DFT results

compound; symmetry; theory; remark; result
Nb4ZnSiC2; P-6m2; LDA; -; cell volume V (Z = 1) 111.0 Å³
ScTi2VO6; P1; r²SCAN+U; -; "volume of the conventional unit cell 108.7 Å³; number of atoms in the cell 10"
Zr2Ge; I4/mcm; PBEsol; -; "unit cell volume (12 atoms) 233.2 Å³; volume per atom 19.43 Å³"
AgIn; P3m1; PBE; -; cell volume V (4 atoms) 87.62 Å³
Mg3RhAu; Cmcm; r2SCAN; -; "conventional cell volume (Z = 4) 338.8 Å³; volume per atom 16.94 Å³"
Li2BiO2(OH); P21/m; r²SCAN+D4; -; cell volume V (Z = 2) 163.0 Å³
In5N4As; R3m; PET-MAD-S 1.6 (machine-learned potential); -; "volume of the unit cell (hexagonal axes) 528.3 Å³; number of atoms in the cell 30"
MgRhCu2; I4/mmm; MACE-MPA-0 (machine-learned potential); doubtful: it relaxed to a cell whose proportions differ from the given one's by over 8%; "unit cell volume 110.5 Å³; number of atoms in the cell 8"
CaTm2O4; Pnma; r2SCAN; -; "unit cell volume (Z = 4) 369.6 Å³; volume per atom 13.20 Å³"
ZnMnS2; P3m1; r2SCAN; -; unit cell volume (4 atoms) 82.08 Å³
Ti4GePN2; P-6m2; PET-OMat-S (machine-learned potential); -; "volume of the unit cell 100.9 Å³; number of formula units Z 1; volume per atom 12.61 Å³"
SmMn2O5; Pbam; r²SCAN+U; -; "volume of the unit cell 363.2 Å³; number of atoms in the cell 32; volume per atom 11.35 Å³"
TiCr2Al; Fm-3m; r2SCAN; -; unit cell volume (16 atoms) 235.0 Å³
Sn3Si4; R-3m; PBEsol; -; "unit cell volume (hexagonal axes) 1088 Å³; number of formula units Z 6; volume per atom 25.90 Å³"
antifluorite magnesium silicide; -; r2SCAN; -; "volume of the conventional unit cell 253.3 Å³; number of formula units Z 4"
MgScReO6; P-1; r²SCAN+rVV10; -; unit cell volume (18 atoms) 226.3 Å³